We ran DFT-r2SCAN on Ti₂AuGa in Cmmm, orthorhombic and found that its total magnetic moment is 0.00 μB per formula unit. We ran DFT-r2SCAN on SrPtIn in Pnma, orthorhombic and found that its magnetic moment is 0.00 μB/formula unit. When Zr2Tc3Si4 in P21/c is calculated with DFT-r2SCAN, the total magnetic moment per formula unit is 0.00 μB. We ran PBEsol+SOC on CoNi₂ in P-3m1, trigonal and found that its total magnetic moment is 2.94 μB/formula unit. We ran DFT-r2SCAN on δ-LiV₂O₅ in Cmcm, orthorhombic and found that its total magnetic moment per formula unit is 0.00 μB. We ran DFT-r2SCAN on Mg₂RhCoSb₂ in Ibam, orthorhombic and found that its total magnetic moment per formula unit is 1.19 μB. When BaAg2CdSb2 in R-3m is calculated with r2SCAN+rVV10, the total spin moment is 0.00 μB/formula unit. We ran r2SCAN+rVV10 on Cd₃AsCl₃ in Pnma, orthorhombic and found that its M_tot is 0.00 μB per formula unit. When Na₂MgPaS₄ in P2/m, monoclinic is calculated with DFT-r2SCAN, the total spin moment per formula unit is 0.00 μB. When InSiSe₃ in P-31m, trigonal is calculated with DFT-r2SCAN, the total magnetic moment is 0.00 μB/formula unit. We ran vdW-DF2 on BeFe2Si in P4/mmm (remark: other calculations of this phase find no net moment) and found that its total spin moment is 1.11 μB per formula unit. We ran r2SCAN+U+rVV10 on Mn(H₂PO₃)(H₂PO₂) in Cc, monoclinic and found that its magnetic moment is 0.00 μB/formula unit. We ran DFT-r2SCAN on Mn₄Rh₃Pt in R-3m, rhombohedral and found that its total magnetic moment is 0.00 μB per formula unit. When Ni₆CuAu in P2/m, monoclinic is calculated with LAK (remark: another spin order may be lower), the magnetic moment is 4.26 μB per formula unit. We ran r2SCAN+rVV10 on NaCoSeCl in P4/nmm, tetragonal and found that its total magnetic moment per formula unit is 0.00 μB. We ran r2SCAN+rVV10 on KSc₅Hf₂Se₁₂ in C2/m, monoclinic and found that its total magnetic moment is 0.00 μB/formula unit. When EuTiCr₃As₅ in P-6m2, hexagonal is calculated with DFT-r2SCAN (remark: the magnetic order is undecided), the total spin moment is 0.00 μB/formula unit. We ran r2SCAN+rVV10 on NaCu2InI6 in Pm and found that its total spin moment is 0.00 μB per formula unit. When Sc₂CuAl in Fm-3m, cubic is calculated with r2SCAN+rVV10, the net moment per formula unit is 0.00 μB. When HfCo₂In in Fm-3m, cubic is calculated with DFT (LDA) (remark: other calculations of this phase find no net moment), the total spin moment is 0.81 μB/formula unit. We ran DFT-r2SCAN on Y₃SiO in Pnma, orthorhombic (remark: the magnetic order is undecided) and found that its magnetic moment is 1.02 μB/formula unit. When FeRuPt4Ni4 in P4mm is calculated with DFT-HSE06 (remark: another spin order may be lower), the magnetic moment per formula unit is 8.72 μB. We ran DFT-r2SCAN on Na₃Y₄CuSe₂S₆ in Cm, monoclinic and found that its M_tot is 0.00 μB per formula unit. When MgBeSi₃C₄ in P3m1, trigonal is calculated with DFT-PBE, the total magnetic moment is 0.00 μB/formula unit.